First-principles data

According to r2SCAN+D4, AuI in I41/amd has a net spin moment of 0.00 μB per atom.
According to r2SCAN, Ti4MoSb in #156 has a net spin moment of 0.00 μB per atom.